| Formula | Case | Method | Remark | Binding energy (positive if they attract) (Ge_Ga(+1) + N_O(+4) → Ge_Ga–N_O(+5)) [eV] |
|---|---|---|---|---|
| beta-gallium sesquioxide | N<sub>O</sub>-Ge<sub>Ga</sub> pair | hybrid DFT (HSE06) | Ge_Ga–N_O(+5) is lower with its parts further apart; Ge_Ga–N_O(+5) may not be converged | -1.72 |